LAK gives YLaIrZn [F-43m] a volume of the unit cell (16 atoms) of 381.7 Å³ and a volume per atom of 23.85 Å³.
DFT-r2SCAN gives KNdSiS4 [P21] a volume of the unit cell (Z = 2) of 360.9 Å³ and a volume per atom of 25.78 Å³.
DFT-PBEsol predicts that PtPd2Ag6 [C2/m] has a volume of the unit cell of 286.1 Å³ and a number of atoms in the cell of 18.
DFT (LDA) predicts that Nb2FeRuSb2 [P-4m2] has a volume of the unit cell of 106.6 Å³, a number of atoms in the cell of 6 and a volume per atom of 17.76 Å³.
DFT-PBEsol predicts that Cd2YAg [Imm2] has a volume of the unit cell (Z = 2) of 167.2 Å³.
r²SCAN+rVV10 predicts that Co2TiSi [Fm-3m] has a volume of the unit cell of 185.3 Å³ and a number of formula units Z of 4.
DFT (LDA) predicts that paraelectric hexagonal YMnO3 has a volume of the unit cell of 118.4 Å³ and a number of atoms in the cell of 10.
DFT-r2SCAN predicts that Na5AuSb2 [R-3m] has a volume of the unit cell (hexagonal axes, Z = 3) of 655.4 Å³.
r²SCAN+rVV10 gives Tl3Mn2ScTe6 [C2/m] a volume of the unit cell (Z = 2) of 702.7 Å³ and a volume per atom of 29.28 Å³.
PET-MAD-S 1.6 (machine-learned potential) gives Ta2W3 [Fmmm] a volume of the unit cell of 333.2 Å³, a number of atoms in the cell of 20 and a volume per atom of 16.66 Å³.
RPBE+D3 predicts that Li2LaCd [Fm-3m] has a volume of the unit cell of 387.4 Å³ and a number of atoms in the cell of 16.
PBE+U gives Eu4Ta2O9 [P-3m1] a volume of the unit cell of 235.3 Å³, a number of formula units Z of 1 and a volume per atom of 15.69 Å³.
DFT-r2SCAN predicts that La4Ti2O4Se5 [Cmc21] has a volume of the unit cell of 2480 Å³, a number of atoms in the cell of 120 and a volume per atom of 20.67 Å³.
r²SCAN+rVV10 gives Rh3IrS6 [P-1] a volume of the unit cell (20 atoms) of 312.6 Å³ and a volume per atom of 15.63 Å³.
DFT-r2SCAN predicts that La2FeSb4 [P-421m] has a volume of the unit cell (Z = 2) of 401.0 Å³.
r²SCAN+U+rVV10 predicts that Fe2OCl4 [C2/m] has a volume of the unit cell of 898.8 Å³ and a number of atoms in the cell of 42.